| Compound | Symmetry | Functional | Bulk elastic modulus [GPa] |
|---|---|---|---|
| WV$_{4}$Ti | F$\bar{4}$3m | PET-OMat-S (machine-learned potential) | 180 |
| FeMnLa$_{2}$O$_{6}$ | C2/m | r²SCAN+U | 164 |